DFT (r2SCAN) gives triclinic Ni4Ca7Sr (P1) a conventional cell volume of 358.8 Å³ and a number of formula units Z of 1.

DFT (r2SCAN) gives 2H-carborundum a conventional cell volume of 41.36 Å³, a number of atoms in the cell of 4 and a volume per atom of 10.34 Å³.

DFT (LDA) gives tetragonal YLaP2 (P4/mmm) a conventional cell volume of 95.55 Å³ and a number of atoms in the cell of 4.

hybrid DFT (HSE06) predicts that orthorhombic CuPS (Pnma) has a conventional cell volume (Z = 4) of 211.1 Å³.